Simulation summary

Formula	Method	ΔE_c (second layer relative to the first layer) [eV]	ΔE_v (first layer relative to the second layer) [eV]	Calculated band gap E_g of the first layer [eV]	Calculated band gap E_g of the second layer [eV]
GaP0.8125As0.1875/AlP0.875As0.125 heterojunction (substrate: GaP(001))	HSE06+SOC	-0.604	0.635	2.042	2.074
In0.25Al0.75Sb/Al0.9375Ga0.0625Sb on GaSb(001)	HSE06+SOC	0.000	0.161	1.262	1.423
Si/Si0.65625Ge0.34375 on Si0.65625Ge0.34375(110)	HSE06+SOC	0.198	-0.201	1.023	1.020
Ga0.4375In0.5625As/indium phosphide heterojunction (substrate: InP(001))	HSE06+SOC	0.330	0.453	0.601	1.384
Ga0.5625In0.4375P/gallium arsenide heterojunction (substrate: Al0.0625Ga0.9375As(001))	HSE06+SOC	-0.192	-0.458	1.952	1.302
In0.1875Al0.125Ga0.6875As/In0.5Al0.3125Ga0.1875As0.8125P0.1875 heterojunction (substrate: GaAs(001))	HSE06+SOC	0.0512	0.114	1.23	1.39
Sn0.125Si0.875/Ge0.75Si0.25 heterojunction (substrate: Ge0.75Si0.25(001))	HSE06+SOC	0.406	-0.250	0.768	0.925
Ga0.875Al0.125P/Ga0.375Al0.625P heterojunction (substrate: Al0.3125Ga0.6875P(001))	HSE06+SOC	-0.305	0.299	2.228	2.222
Ge0.09375Si0.90625/Si0.625Ge0.28125Sn0.09375 heterojunction (substrate: Si0.75Ge0.25(001))	HSE06+SOC	0.156	-0.430	0.986	0.712
Ga0.1875Al0.8125Sb/aluminum antimonide heterojunction (substrate: AlSb(001))	HSE06+SOC	0.015	0.097	1.431	1.543
silicon/Ge0.8125Si0.1875 heterojunction (substrate: Si0.6875Ge0.3125(001))	HSE06+SOC	0.495	-0.690	0.918	0.723
aluminum antimonide/In0.125Al0.875As0.375Sb0.625 heterojunction (substrate: InAs(110))	HSE06+SOC	-0.016	0.169	1.362	1.515